First-principles data

tetragonal Fe<sub>2</sub>WSi (P4/mmm, No. 123); DFT-r2SCAN (remark: The state that began with all its spins parallel has lost its moments, and lies 108 meV per spin above this order in r2SCAN, which is far less than parallel spins do in the model. So its spins don't follow the model, and none of these values can be relied on); site-averaged Fe spin moment (incl. induced contributions) 1.89 μ_B
SrCaCu2O4 (I4/mmm); DFT-r2SCAN; site-averaged Cu spin moment (incl. induced contributions) 0.55 μ_B
cubic Fe<sub>2</sub>Pt<sub>2</sub>O<sub>7</sub> (Fd-3m, No. 227); DFT-r2SCAN; site-averaged Fe spin moment (incl. induced contributions) 4.88 μ_B
tetragonal LaCuTa<sub>2</sub>O<sub>7</sub>Cl (P4/mmm, No. 123); r²SCAN+U; site-averaged Cu spin moment (incl. induced contributions) 1 μ_B
tetragonal CaZrCu<sub>2</sub> (P4/mmm, No. 123); DFT-r2SCAN; site-averaged Zr spin moment (incl. induced contributions) 0.43 μ_B
cubic MnSc<sub>2</sub>S<sub>4</sub> (Fd-3m, No. 227); DFT-r2SCAN; site-averaged Mn spin moment (incl. induced contributions) 5 μ_B
tetragonal BaPd<sub>2</sub>O<sub>4</sub> (I4<sub>1</sub>/a, No. 88); DFT-r2SCAN; site-averaged Pd spin moment (incl. induced contributions) 0.99 μ_B
AgHgBr4 (C2/m); DFT-r2SCAN; site-averaged Ag spin moment (incl. induced contributions) 0.75 μ_B
triclinic TlPbMnCl<sub>6</sub> (P1, No. 1); r²SCAN+U+rVV10; site-averaged Mn spin moment (incl. induced contributions) 4 μ_B
triclinic NbP<sub>2</sub>Se<sub>6</sub> (P1, No. 1); DFT-r2SCAN; site-averaged Nb spin moment (incl. induced contributions) 1 μ_B
monoclinic Zn<sub>2</sub>NiSbO<sub>6</sub> (P2<sub>1</sub>/m, No. 11); r²SCAN+U; site-averaged Ni spin moment (incl. induced contributions) 1 μ_B
monoclinic TlFe(PO<sub>4</sub>)<sub>2</sub> (C2/m, No. 12); r²SCAN+U; site-averaged Fe spin moment (incl. induced contributions) 5 μ_B
rhombohedral K<sub>3</sub>MnIn<sub>3</sub>Br<sub>8</sub> (R-3m, No. 166); r²SCAN+U+rVV10; site-averaged Mn spin moment (incl. induced contributions) 5 μ_B
tetragonal Y<sub>2</sub>CuO<sub>4</sub> (I4/mmm, No. 139); DFT-r2SCAN; site-averaged Cu spin moment (incl. induced contributions) 0.59 μ_B
orthorhombic ZnNi<sub>2</sub>TeO<sub>6</sub> (Pnnm, No. 58); r²SCAN+U; site-averaged Ni spin moment (incl. induced contributions) 2 μ_B
monoclinic NaDyNiWO<sub>6</sub> (P2<sub>1</sub>, No. 4); r²SCAN+U; site-averaged Ni spin moment (incl. induced contributions) 2 μ_B